With r2SCAN, for the best-conducting or the mean polarisation, we obtain for Cs₂Hg₁₅Cd₂ (R-3m) (remark: above a zero of ε1 at 0.32 eV that is too damped to count) an energy of the lowest plasmon for the best-conducting or the mean polarisation of 6.30 eV.

With DFT-r2SCAN, we obtain for La₅Mg₃ (Cmmm) a mean Bader charge (La) of 0.36 e and a mean Bader charge (Mg) of -0.60 e.